First-principles data

Crystal & Space group & Case & Functional & Remark & Result \\
\hline
HfZrO4 (HZO) & Pc, no. 7 & lanthanum–magnesium defect pair (LaHf–MgHf), long-range-ordered alloy & HSE06 hybrid DFT & the host may rearrange around Mg_Hf(0) & binding energy (positive if they attract) (La_Hf(-1) + Mg_Hf(0) → La_Hf–Mg_Hf(-1)) 1.19 eV \\
alpha-quartz germanium dioxide & P3_121, no. 152 & fluorine–vacancy defect pair (FO–VGe) & PBE0 & F_O–v_Ge can rearrange into a lower defect; v_Ge can rearrange into a lower defect & binding energy (positive if they attract) (F_O(+1) + v_Ge(-1) → F_O–v_Ge(0)) 3.35 eV; binding energy (positive if they attract) (F_O(+1) + v_Ge(-2) → F_O–v_Ge(-1)) 3.68 eV \\
beta-Ga2O3 & C2/m & S on O's site next to Zn on Ga's site & HSE06 hybrid DFT & - & binding energy (positive if they attract) (S_O(+2) + Zn_Ga(-1) → S_O–Zn_Ga(+1)) 1.09 eV; binding energy (positive if they attract) (S_O(0) + Zn_Ga(-1) → S_O–Zn_Ga(-1)) 0.26 eV \\
C & Fd-3m & Al on C's site next to N on C's site & HSE06 hybrid DFT & - & binding energy (positive if they attract) (Al_C(0) + N_C(+1) → Al_C–N_C(+1)) 2.28 eV; binding energy (positive if they attract) (Al_C(-1) + N_C(+1) → Al_C–N_C(0)) 3.13 eV; binding energy (positive if they attract) (Al_C(-1) + N_C(0) → Al_C–N_C(-1)) 1.87 eV; binding energy (positive if they attract) (Al_C(-1) + N_C(-1) → Al_C–N_C(-2)) 1.31 eV \\
corundum (alumina) & - & germanium–germanium defect pair (GeAl–GeAl) & r2SCAN meta-GGA & - & binding energy (positive if they attract) (Ge_Al(+1) + Ge_Al(+1) → Ge_Al–Ge_Al(+2)) -0.42 eV; binding energy (positive if they attract) (Ge_Al(-1) + Ge_Al(+1) → Ge_Al–Ge_Al(0)) 0.68 eV; binding energy (positive if they attract) (Ge_Al(-1) + Ge_Al(-1) → Ge_Al–Ge_Al(-2)) -0.24 eV \\
cubic yttrium oxide & Ia-3, no. 206 & hafnium–vacancy defect pair (HfY–VY) & HSE06 hybrid DFT & the host may rearrange around Hf_Y–v_Y(+1) & binding energy (positive if they attract) (Hf_Y(+1) + v_Y(0) → Hf_Y–v_Y(+1)) 0.33 eV \\
zircon-type hafnium silicate & - & vacancy–hydrogen defect pair (V_Si–H_i) & PBE0 & v_Si(-4) may not be converged; v_Si can rearrange into a lower defect & binding energy (positive if they attract) (v_Si(-4) + H_i(+1) → v_Si–H_i(-3)) 3.85 eV \\
anatase titanium dioxide & I4_1/amd, no. 141 & magnesium–yttrium defect pair (MgTi–YTi) & HSE06 hybrid DFT & the host may rearrange around Mg_Ti–Y_Ti(+1); a lower state of Mg_Ti–Y_Ti(+1) may be missing; the host may rearrange around Y_Ti(+1) & binding energy (positive if they attract) (Mg_Ti(0) + Y_Ti(+1) → Mg_Ti–Y_Ti(+1)) 0.92 eV \\
α-quartz silica & - & aluminum–arsenic defect pair (AlSi–AsSi) & PBE0 & - & binding energy (positive if they attract) (Al_Si(0) + As_Si(+1) → Al_Si–As_Si(+1)) 0.45 eV; binding energy (positive if they attract) (Al_Si(-1) + As_Si(+1) → Al_Si–As_Si(0)) 1.34 eV; binding energy (positive if they attract) (Al_Si(-1) + As_Si(-1) → Al_Si–As_Si(-2)) -0.92 eV \\
C-type scandium oxide & - & aluminum–nitrogen defect pair (AlSc–NO) & PBE0 & - & binding energy (positive if they attract) (Al_Sc(0) + N_O(+4) → Al_Sc–N_O(+4)) 0.87 eV; binding energy (positive if they attract) (Al_Sc(0) + N_O(+2) → Al_Sc–N_O(+2)) 0.65 eV; binding energy (positive if they attract) (Al_Sc(0) + N_O(0) → Al_Sc–N_O(0)) 0.14 eV; binding energy (positive if they attract) (Al_Sc(0) + N_O(-1) → Al_Sc–N_O(-1)) -0.11 eV \\
m-zirconia & - & niobium–oxygen defect pair (Nb_Zr–O_i) & HSE06 hybrid DFT & Nb_Zr–O_i(-3) is lower with its parts further apart; the host may rearrange around Nb_Zr–O_i(-3) & binding energy (positive if they attract) (Fermi level at the conduction band's bottom) -0.45 eV \\
cuprite (cuprous oxide) & - & chlorine–vacancy defect pair (ClO–VO) & HSE06 hybrid DFT & the host may rearrange around Cl_O(-1) & binding energy (positive if they attract) (Fermi level at the conduction band's bottom) 0.31 eV \\
rutile tin dioxide & - & gallium–gallium defect pair (GaSn–GaSn) & HSE06 hybrid DFT & the host may rearrange around Ga_Sn–Ga_Sn(+1) & binding energy (positive if they attract) (Fermi level at the valence band's top) -0.08 eV \\
wurtzite gallium nitride & - & carbon–lithium defect pair (CGa–LiGa) & HSE06 hybrid DFT & - & binding energy (positive if they attract) (Fermi level at mid-gap) 1.49 eV; binding energy (positive if they attract) (Fermi level at the conduction band's bottom) 1.49 eV; binding energy (positive if they attract) (between neutral defects) 4.31 eV \\
wurtzite aluminum nitride & - & calcium–magnesium defect pair (CaAl–MgAl) & HSE06 hybrid DFT & - & binding energy (positive if they attract) (Fermi level at the valence band's top) 0.43 eV; binding energy (positive if they attract) (Fermi level at mid-gap) -0.60 eV; binding energy (positive if they attract) (Fermi level at the conduction band's bottom) -0.60 eV; binding energy (positive if they attract) (between neutral defects) 0.53 eV \\
bixbyite In2O3 & Ia-3 & Ge on In's site next to Ti on In's site & HSE06 hybrid DFT & - & binding energy (positive if they attract) (Fermi level at the host's own trapped hole's level) -0.33 eV; binding energy (positive if they attract) (Fermi level at mid-gap) -0.33 eV; binding energy (positive if they attract) (Fermi level at the conduction band's bottom) -0.33 eV; binding energy (positive if they attract) (between neutral defects) -0.33 eV \\
beta-silicon nitride & P6_3/m, no. 176 & oxygen–oxygen defect pair (O_N–O_i) & r2SCAN meta-GGA & the host may rearrange around O_N(-1); the host may rearrange around O_i(-2) & binding energy (positive if they attract) (O_N(-1) + O_i(-2) → O_N–O_i(-3)) 0.05 eV \\
baddeleyite-type hafnium oxide & - & vacancy–vacancy defect pair (VHf–VO) & HSE06 hybrid DFT & the host may rearrange around v_Hf–v_O(0); the host may rearrange around v_Hf(-2) & binding energy (positive if they attract) (v_Hf(-2) + v_O(+2) → v_Hf–v_O(0)) 2.62 eV \\
Si2N2O (disilicon dinitride oxide) & Cmc2_1, no. 36 & fluorine–hydrogen defect pair (F_O–H_i) & HSE06 hybrid DFT & the host may rearrange around F_O–H_i(0) & binding energy (positive if they attract) (F_O(+1) + H_i(-1) → F_O–H_i(0)) 2.87 eV \\
zinc-blende GaP & F-43m & Zn on Ga's site next to a vacancy of P & HSE06 hybrid DFT & v_P can rearrange into a lower defect & binding energy (positive if they attract) (Fermi level at the valence band's top) 1.44 eV; binding energy (positive if they attract) (Fermi level at mid-gap) 0.86 eV; binding energy (positive if they attract) (between neutral defects) 2.16 eV \\
zinc-blende SiGe & - & vacancy–oxygen defect pair (V_Ge–O_i), long-range-ordered alloy & HSE06 hybrid DFT & v_Ge–O_i can rearrange into a lower defect; v_Ge(0) can rearrange into a lower defect & binding energy (positive if they attract) (Fermi level at the valence band's top) 2.57 eV; binding energy (positive if they attract) (between neutral defects) 2.57 eV \\
4H-silicon carbide & P6_3mc, no. 186 & magnesium–vacancy defect pair (MgSi–VC) & r2SCAN meta-GGA & - & binding energy (positive if they attract) (Mg_Si(-1) + v_C(+2) → Mg_Si–v_C(+1)) 2.48 eV; binding energy (positive if they attract) (Mg_Si(-2) + v_C(+2) → Mg_Si–v_C(0)) 3.29 eV; binding energy (positive if they attract) (Mg_Si(-2) + v_C(+1) → Mg_Si–v_C(-1)) 2.67 eV; binding energy (positive if they attract) (Mg_Si(-2) + v_C(0) → Mg_Si–v_C(-2)) 1.61 eV \\
wurtzite zinc oxide & P6_3mc, no. 186 & aluminum–lithium defect pair (AlZn–LiZn) & HSE06 hybrid DFT & Li_Zn probably holds its hole too weakly here & binding energy (positive if they attract) (Fermi level at mid-gap) 0.55 eV; binding energy (positive if they attract) (Fermi level at the conduction band's bottom) 0.55 eV \\
diamond cubic silicon & - & germanium–indium defect pair (GeSi–InSi) & HSE06 hybrid DFT & - & binding energy (positive if they attract) (Fermi level at mid-gap) 0.03 eV; binding energy (positive if they attract) (Fermi level at the conduction band's bottom) 0.03 eV \\
InGaZnO4 & P2/m & Al on Zn's site next to Hf on In's site, an ordered alloy & HSE06 hybrid DFT & - & binding energy (positive if they attract) (Al_Zn(+1) + Hf_In(+1) → Al_Zn–Hf_In(+2)) -0.19 eV \\
BN & F-43m & S on N's site next to a vacancy of N & HSE06 hybrid DFT & S_N–v_N can rearrange into a lower defect; v_N can rearrange into a lower defect & binding energy (positive if they attract) (S_N(+1) + v_N(+1) → S_N–v_N(+2)) -0.21 eV; binding energy (positive if they attract) (S_N(+1) + v_N(0) → S_N–v_N(+1)) 1.15 eV \\
MgO & Fm-3m & Na on Mg's site next to Sc on Mg's site & PBE0 & - & binding energy (positive if they attract) (Na_Mg(-1) + Sc_Mg(+1) → Na_Mg–Sc_Mg(0)) 0.51 eV \\
zinc-blende ZnSe & - & chlorine–hydrogen defect pair (Cl_Se–H_i) & HSE06 hybrid DFT & - & binding energy (positive if they attract) (Fermi level at mid-gap) 0.04 eV; binding energy (positive if they attract) (Fermi level at the conduction band's bottom) 1.05 eV; binding energy (positive if they attract) (between neutral defects) 2.27 eV \\
zinc-blende gallium arsenide & F-43m, no. 216 & carbon–sulfur defect pair (CAs–SAs) & HSE06 hybrid DFT & - & binding energy (positive if they attract) (Fermi level at the valence band's top) 0.30 eV; binding energy (positive if they attract) (Fermi level at mid-gap) 0.30 eV; binding energy (positive if they attract) (Fermi level at the conduction band's bottom) 0.30 eV; binding energy (positive if they attract) (between neutral defects) 1.65 eV \\